Simulation summary

LDA predicts that MnCo in #221 has a cell volume per atom of 10.7 Å^3/atom.
r2SCAN gives K2PbTe3O12 in #166 a mean Bader effective charge QB of K of 0.92 e, a mean Bader effective charge QB of Pb of 2.24 e, a mean Bader effective charge QB of Te of 3.51 e and a mean Bader effective charge QB of O of -1.22 e.
HSE06 gives MgHg2Zn2S5 in #44 a lowest Γ-point phonon frequency excluding acoustic modes (imaginary reported as negative) of 23.29 1/cm.
isotropic Eliashberg theory in r2SCAN gives V5WSi2 in #31 an isotropic Migdal–Eliashberg critical temperature of 28.0 K.
r2SCAN predicts that ScHfCu6 in #25 has a magnitude of the Hf quadrupole coupling constant of 803 MHz and a highest Hf NQR frequency of 166 MHz.
r2SCAN+rVV10 predicts that CuAlSnSe4 in #82 has an E_f of -0.60 eV atom⁻¹.
r2SCAN gives Ti2CoIr2AgAl2 in #115 a Ti 3d partial density of states at the Fermi level per eV per Ti atom of 0.96, a Co 3d partial density of states at the Fermi level per eV per Co atom of 0.40, an Ir 5d partial density of states at the Fermi level per eV per Ir atom of 0.41, an Ag 4d partial density of states at the Fermi level per eV per Ag atom of 0.19 and an Al 3p partial density of states at the Fermi level per eV per Al atom of 0.38.
HSE06+D3 predicts that Sc6S2Se2Te5 in #12 has a cell volume per atom of 27.5 Å^3/atom.
r2SCAN gives YVRh2Sb2 in #31 a mean Bader effective charge QB of Y of 1.67 e, a mean Bader effective charge QB of V of 1.21 e, a mean Bader effective charge QB of Rh of -1.15 e and a mean Bader effective charge QB of Sb of -0.29 e.
r2SCAN gives Y8Pt8O27 in #5 a bulk modulus K of 202 GPa.
r2SCAN predicts that Rh3AgZn4 in P4/mmm has an ε′(633 nm) of -3.3 and an ε″(633 nm) of 18.
r2SCAN predicts that BaSrAg2S2F2 in #99 has an rms displacement of Ag along c at 298 K of 0.144 Å, a r.m.s. amplitude of thermal vibration of Ag transverse to the c-axis at T = 298 K of 0.158 Å, an rms displacement of Ba along c at 298 K of 0.099 Å, a r.m.s. amplitude of thermal vibration of Ba transverse to the c-axis at T = 298 K of 0.089 Å, an rms displacement of Sr along c at 298 K of 0.099 Å and a r.m.s. amplitude of thermal vibration of Sr transverse to the c-axis at T = 298 K of 0.098 Å.
r2SCAN+rVV10 predicts that 121Sb Mössbauer spectroscopy of Au3Sn2Sb2 in #12 has a Sb IS vs. InSb of -1.69 mm/s, a Sb quadrupole coupling constant of -4.25 mm/s, an EFG Vzz (Sb) of 9.70 ×10²¹ V/m² and an asymmetry parameter η of the Sb EFG tensor of 0.49.
r2SCAN predicts that Nd2O2Se (neodymium oxyselenide) in #164 (remark: 4f levels left out) has a computed band gap of 2.51 eV.
HSE06 gives Rb2NaRhH6 in #164 a computed band gap of 4.48 eV.
PET-OMAD-S (machine-learned potential) gives Ir4Pd2InGa5 in I4/mmm a transverse sound velocity vt of the polycrystalline aggregate of 1.947 km s⁻¹ and a θD from elastic constants of 268.0 K.
HISS+SOC predicts that La2SeSCl2 in #31 has a computed band gap of 2.62 eV.
r2SCAN+rVV10 predicts that CaYBiSe4 in #62 has a cell volume per atom of 27.3 Å^3/atom.
a hydrogen-like model (on r2SCAN+rVV10's band mass) gives Ca at an interstitial site (Ca_i) in Ga2BiP in #122 (remark: a hydrogen-like estimate) a donor ionisation energy (EC − ED) of 0.00 eV and a distance of the deepest charge transition level from the closer band edge of 0.01 eV.
r2SCAN predicts that Zr6Ir7Al16 in #225 has a pressure shift rate of the highest-frequency vibrational mode of 3.9 cm-1/GPa, a mode Grüneisen parameter γ(ω_max) of 1.64, a minimum mode Grüneisen parameter γ_min (ω ≥ 50 cm-1) of 1.18 and a K0 of 169 GPa.
r2SCAN predicts that BaPd4In2Sn in R-3m has a cell volume per atom of 22.1 Å^3/atom.
r2SCAN predicts that Sc2CrZrS6 in #146 has an E_f of -1.76 eV atom⁻¹.
r2SCAN predicts that MgIr4 in #87 has an ε2 at 0.5 eV excluding the intraband (Drude) term of 82, an ε2 at 0.75 eV excluding the intraband (Drude) term of 84, an ε2 at 1 eV excluding the intraband (Drude) term of 62, an ε2 at 1.25 eV excluding the intraband (Drude) term of 65, an ε2 at 1.5 eV excluding the intraband (Drude) term of 63 and an ε2 at 2 eV excluding the intraband (Drude) term of 45.
r2SCAN predicts that MgGa2S4 in I-4 has a bulk modulus K of 44 GPa.